yttrium oxytelluride (No. 15) was studied in r2SCAN meta-GGA, where its magnetic moment per atom equals 0.0 Bohr magnetons per atom. Experimentally, Al2O3 (phase not stated) has a mean surface energy of 0.905 J/m² (face). a (210)-oriented aluminum oxide surface (No. 83) was studied in r2SCAN meta-GGA, where its surface formation energy equals 1.2 J m⁻². intermetallic Mg₂Sc₂Cu (No. 139) (under uniaxial strain of -1.5% in the [100] direction) was studied in HSE03, where its cell volume per atom equals 21 Å3/atom. Sc_Mg in chalcopyrite magnesium silicon phosphide (1/16 substitution) was studied in DFT (PBEsol) (remark: doubtful: the moment doesn't fit the electron count, so bands are partly filled on this k-mesh), where its total magnetic moment per cell equals 0.750 μB and its maximum site-projected spin moment equals 0.271 μB. Within r2SCAN meta-GGA, Ti₂Mo₄Al₃C₃ (titanium molybdenum aluminum carbide) (No. 15) is found to have a Drude plasma frequency of 3.10 eV, a Fermi velocity v_F (rms) of 3.40 ×10⁵ m/s, a figure of merit ρ_0λ of 18.3 ×10⁻¹⁶ Ω m², a minimum unscreened plasma frequency of 2.07 eV, a largest principal plasma frequency of 3.64 eV and an electrical resistivity times electron mean free path (ρ·λ) for transport along the best axis of 14.1 ×10⁻¹⁶ Ω m². amorphous In89Si11 oxide was studied in r2SCAN+rVV10 (remark: a learned potential made the glass), where its ρ equals 6.40 g/cc. MoSiN₄ (No. 160) (temperature: 300, grain: 20) was studied in Boltzmann equation in the hybrid HSE06, where its average lattice thermal conductivity at 300 K from the Boltzmann transport equation (HSE06) equals 135.36 W/(m K), its lattice thermal conductivity along the least conductive direction at 300 K (BTE, HSE06) equals 110.37 W/(m K), its κ_L,max/κ_L,min at 300 K (HSE06, BTE) equals 1.34, its mean relative phonon linewidth at 300 K (BTE, HSE06) equals 0.21 %, its ratio of coherences' conductivity κ_C to total lattice thermal conductivity at 300 K (Boltzmann equation, HSE06) equals 0.07 % and its average lattice thermal conductivity at 300 K for a grain size of 20 nm (HSE06) equals 21.9 W/(m K). Within r2SCAN meta-GGA, Ba3Ta2O7 (I4/mmm) is found to have an average phonon frequency of the Ba atoms of 105 1/cm, an average phonon frequency of the Ta atoms of 176 1/cm and an average phonon frequency of the O atoms of 387 1/cm. Within HSE06 hybrid DFT, Al₅Si (aluminum silicide) (No. 189) is found to have an electronic density of states near the Fermi level (within about 0.2 eV) of 0.356 states/eV per atom. Within r2SCAN with HSE06 band edges, Pm_Mg in antifluorite magnesium germanide (No. 225) (in the growth regime where the defect forms most readily) is found to have a formation energy for E_F in the middle of the band gap of 1.06 eV. Na4Ga2S5 (P21/c) was studied in HSE06 hybrid DFT, where its magnetic moment per atom equals 0.0 Bohr magnetons per atom. Within r2SCAN meta-GGA, Nd₃MnAlS₇ (neodymium manganese aluminum sulfide) (No. 173) is found to have a size of the Al NMR quadrupolar coupling C_Q of 1.15 MHz and a highest Al NQR frequency of 0.344 MHz. KBaNbS₄ (potassium barium niobium sulfide) (No. 62) was studied in r2SCAN+rVV10 shifted to the HSE06 gap, where its zero-frequency electronic refractive index equals 2.28, its high-frequency dielectric constant equals 5.20, its refractive index n (λ = 589 nm) equals 2.45, its long-wavelength birefringence equals 0.033, its optical anisotropy Δn (589 nm) equals 0.067 and its constringence equals 9.1. Within r2SCAN+U, iron(III) tantalate (No. 13) (at a temperature of 300 K) is found to have a frequency below which phonons contribute 50% of κ_L in 100 nm grains of 96 1/cm and a frequency below which phonons contribute 90% of κ_L in 100 nm grains of 311 1/cm. Within r2SCAN meta-GGA, Y₄Al₅Si₂ (yttrium aluminum silicide) (No. 10) is found to have a Drude plasma frequency of 3.29 eV, a Fermi velocity v_F (rms) of 4.44 ×10⁵ m/s, a figure of merit ρ_0λ of 21.9 ×10⁻¹⁶ Ω m², a minimum unscreened plasma frequency of 2.77 eV, a largest principal plasma frequency of 3.63 eV and an electrical resistivity times electron mean free path (ρ·λ) for transport along the best axis of 18.4 ×10⁻¹⁶ Ω m². Within r2SCAN + spin-orbit coupling, RbCaGaF₆ (rubidium calcium gallium fluoride) (No. 74) is found to have a valence-band spin-splitting energy of 0.00 meV, a VB spin-splitting coefficient α of 0.00 eV Å, a conduction-band spin splitting of 0.00 meV and a conduction-band spin-splitting coefficient α of 0.00 eV Å. The (110) surface of TiCuB (titanium copper boride) (No. 63) (Ti termination above Ti and, on the other side, Cu termination above B) was studied in r2SCAN meta-GGA, where its average surface formation energy equals 3.11 J m⁻² and its average tensile surface stress (τ_11 + τ_22)/2 equals 1.3 N/m. intermetallic CaY₂Ag₂ (No. 127) was studied in r2SCAN meta-GGA, where its enthalpy of formation equals -0.2 eV per atom. Within r2SCAN meta-GGA, Y₃Zr₃IrTe₂ (yttrium zirconium iridium telluride) (No. 189) (remark: metallic, and in good metals electrons carry most of the heat) is found to have a B/G of 1.75, a longitudinal speed of sound of 4.44 km s⁻¹, a shear wave velocity of 2.53 km s⁻¹, a v_m of 2.81 km s⁻¹, a θ_D of 288 K and a minimum phonon thermal conductivity of 0.63 W/(m K). NaI(100) [Fm3̄m] grown on RuSi(100) [P2₁3] was studied in r2SCAN+rVV10, where its ideal work of separation equals 0.874 J m⁻², its shortest film–substrate distance equals 2.76 angstrom and its interface dipole potential equals -0.822 eV. intermetallic TiAgZn₆ (No. 38) was studied in r2SCAN meta-GGA, where its Drude plasma frequency equals 3.68 eV, its Fermi velocity v_F (rms) equals 4.67 ×10⁵ m/s, its figure of merit ρ_0λ equals 18.2 ×10⁻¹⁶ Ω m², its minimum unscreened plasma frequency equals 3.12 eV, its largest principal plasma frequency equals 4.19 eV and its electrical resistivity times electron mean free path (ρ·λ) for transport along the best axis equals 14.0 ×10⁻¹⁶ Ω m². Within BEEF-vdW, Na6Ca3Ge3SeBr17 (P1) is found to have a maximum site-projected spin moment of 0.220 μB. a (101̄0)-oriented intermetallic Y₂RhGa₃ surface (No. 194) (4.7 Å slab) was studied in HSE06 hybrid DFT, where its calculated bandgap energy equals 0.0 eV. Within r2SCAN meta-GGA, CaYNi8C2 (P6/mmm) is found to have an enthalpy of formation of -0.2 eV per atom. Within r2SCAN meta-GGA, intermetallic Ti₂Co₂CuAl₅ (No. 127) is found to have a ⟨q_Bader⟩(Ti) of 1.31 e, a ⟨q_Bader⟩(Co) of -3.34 e, a ⟨q_Bader⟩(Cu) of -0.73 e and a ⟨q_Bader⟩(Al) of 0.96 e. Within r2SCAN+rVV10, CsGaS₃ (cesium gallium sulfide) (No. 14) is found to have a B/G of 1.95, a longitudinal speed of sound of 2.80 km s⁻¹, a shear wave velocity of 1.55 km s⁻¹, a v_m of 1.72 km s⁻¹, a θ_D of 169 K and a minimum phonon thermal conductivity of 0.35 W/(m K). The (101) surface of YbRh2Ge2 (I4/mmm) (ending in half a plane of Yb over Rh) was studied in r2SCAN meta-GGA, where its surface formation energy equals 1.6 J m⁻². Within r2SCAN + spin-orbit coupling, p-type transport in C₂H₁₀Ce₂F₁₀N₂ (No. 15) (remark: The holes are so heavy that they may hop rather than move in bands, which the calculation assumes) is found to have a Seebeck coefficient (1e+18 cm⁻³ doping, 600 K) of 838 uV/K, a Seebeck coefficient (1e+19 cm⁻³ doping, 600 K) of 640 uV/K, a Seebeck coefficient (1e+20 cm⁻³ doping, 600 K) of 442 uV/K and a Seebeck coefficient (1e+21 cm⁻³ doping, 600 K) of 245 uV/K. BiMg₂IrO₈ (bismuth magnesium iridium oxide) (No. 65) (at a temperature of 600 K) was studied in r2SCAN meta-GGA, where its cubic-to-harmonic force ratio in percent at classical thermal displacements equals 20, its percentage share of four-phonon interactions in the scattering of heat-conducting phonons equals 11 and its wave-like tunneling share of κ_L in percent equals 6. CsN3 (P4/mmm) was studied in r2SCAN meta-GGA, where its frequency of the lowest Γ-point optical mode (negative values denote imaginary frequencies) equals 102.0 1/cm. Within HSE06 hybrid DFT, intermetallic TiV₂Ga₃ (No. 65) is found to have an enthalpy of formation of -0.4 eV per atom. PdTeS (No. 12) was studied in r2SCAN meta-GGA, where its ħω_p (intraband, unscreened) equals 4.53 eV, its lowest bare plasma energy over all polarisations equals 1.50 eV, its ħω of the lowest plasmon equals 18.44 eV, its localized surface plasmon resonance quality factor −ε_1/ε_2 at 633 nm equals 0.18, its solar absorptance at zero transmittance equals 39 % and its fraction of daylight transmitted by a 10-nm-thick film equals 32 %.